In₄CdAs₄Se in R3m, substitutional Y impurity at the Cd site (Y(Cd)), optimal growth conditions for forming the defect
functional: r2SCAN+rVV10 with HSE06 band edges
defect formation energy of the +1 charge state for EF at the valence band edge: 0.67 eV
defect formation energy of the 0 charge state for EF at the valence band edge: 1.09 eV

Zn₃Se₂S in Cc, substitutional N impurity at the Se site (N(Se)), Wyckoff position 4a at (0.38, 0.08, 0.13), chemical potentials most favourable to the defect
functional: r2SCAN with HSE06 band edges
defect formation energy of the +1 charge state for EF at the valence band edge: 3.48 eV
defect formation energy of the 0 charge state for EF at the valence band edge: 2.92 eV
defect formation energy of the -1 charge state for EF at the valence band edge: 3.00 eV

CuPt-ordered AlGaAs₂, substitutional Si impurity at the Ga site (Si(Ga)), optimal growth conditions for forming the defect
functional: r2SCAN with HSE06 band edges
defect formation energy of the +1 charge state for EF at the valence band edge: -0.51 eV
defect formation energy of the 0 charge state for EF at the valence band edge: 1.20 eV
defect formation energy of the -1 charge state for EF at the valence band edge: 3.32 eV

BeSnP2 in I-42d, interstitial P, in the growth that favours it most
functional: r2SCAN with HSE06 band edges
defect formation energy of the +2 charge state for EF at the valence band edge: 2.74 eV
defect formation energy of the +1 charge state for EF at the valence band edge: 2.23 eV
defect formation energy of the 0 charge state for EF at the valence band edge: 3.64 eV
defect formation energy of the -1 charge state for EF at the valence band edge: 4.63 eV

calcium orthoborate (Ca₃(BO₃)₂) in R3̄c, substitutional La impurity at the Ca site (La(Ca)), optimal growth conditions for forming the defect
functional: r2SCAN with HSE06 band edges
remark: further charges may be stable
defect formation energy of the +1 charge state for EF at the valence band edge: -3.71 eV

Ag4HgGe2S7 in Cc, Li on Hg's site, in the growth that favours it most
functional: r2SCAN with HSE06 band edges
defect formation energy of the +1 charge state for EF at the valence band edge: 1.12 eV
defect formation energy of the 0 charge state for EF at the valence band edge: 0.69 eV
defect formation energy of the -1 charge state for EF at the valence band edge: 0.78 eV

magnesium sulfide (MgS) in R3m, substitutional Nd impurity at the Mg site (Nd(Mg)), Wyckoff position 3a at (0, 0, 0.22), chemical potentials most favourable to the defect
functional: r2SCAN with HSE06 band edges
remark: further charges may be stable
defect formation energy of the +1 charge state for EF at the valence band edge: -1.84 eV
defect formation energy of the -1 charge state for EF at the valence band edge: 6.83 eV

rubidium triiodide (RbI₃) in Pnma, substitutional Te impurity at the I site (Te(I)), 4c position, (x, y, z) = (0.13, 0.25, 0.54), μi fixed by equilibrium with the crystal's decomposition products
functional: r2SCAN+rVV10 with HSE06 band edges
remark: further charges may be stable
defect formation energy of the +1 charge state for EF at the valence band edge: 0.39 eV
defect formation energy of the 0 charge state for EF at the valence band edge: 1.49 eV
defect formation energy of the -1 charge state for EF at the valence band edge: 2.47 eV